| compound | symmetry | functional | volume of the conventional unit cell [Å³] | number of formula units Z |
|---|---|---|---|---|
| AlN$_6$Sc$_5$ | P$\bar{3}$m1, #164 | PBEsol | 128.1 | 1 |